Simulation summary

1. La2Mg3Ni2Al (Cm): r²SCAN mean Bader atomic volume of lanthanum 25.8 Å^3, mean Bader atomic volume of magnesium 10.2 Å^3, mean Bader atomic volume of nickel 32.3 Å^3, mean Bader atomic volume of aluminum 21.8 Å^3
2. ZnAl2O4 spinel (Fd-3m): r²SCAN average lattice thermal conductivity at 300 K 30.16 W/(m K), average κ_L at 300 K (isotopically pure) 31.03 W/(m K) [experiment: thermal conductivity 27.3 W/(m K) (ceramic, 97.0% dense, xenon flash)]
3. MgHgS2 (P-4m2): HSE06 theoretical minimum direct energy gap 2.09 eV, theoretical band gap with SOC 2.08 eV, density 4.95 g/cm³, energy relative to competing phases 14 meV/atom
4. ScAsO3 (C2/c): r²SCAN shifted to the HSE06 gap direct-transition absorption onset at α = 1 × 10⁴ cm⁻¹ 5.08 eV, theoretical optical absorption onset relative to E_g 0.04 eV, direct-transition absorption onset at α = 10 × 10⁴ cm⁻¹ 5.26 eV, direct absorption coefficient at 589 nm 0.00 per μm, ideal solar cell efficiency for a 0.5 μm thick absorber with direct absorption only 0.0 %
5. Ag2ScTi2S6 (P-31m): r²SCAN magnitude of the S quadrupole coupling constant 4.79 MHz, frequency of the uppermost S NQR line 2.44 MHz
6. ThAsSe (P4/nmm): r²SCAN unscreened Drude plasma frequency ħω_p 4.95 eV, minimum unscreened ħω_p over polarizations 1.16 eV, lowest plasmon excitation energy 17.34 eV, solar absorptivity of the opaque material 53 %, light transmittance τ_v of a 10 nm layer 61 %, bandwidth of hyperbolic dispersion 1.10 eV
7. MnThBr6 (P-31m): r²SCAN with spin–orbit coupling anisotropy constant K 0.029 MJ/m³, magnetic anisotropy ΔE 0.050 meV per magnetic atom
8. CsRbSnI6 (P4/nmm): PBEsol density 4.796 g/cm³, mean nearest-neighbour distance 3.134 Å, a-axis lattice constant 8.174 Å, cell length c 11.38 Å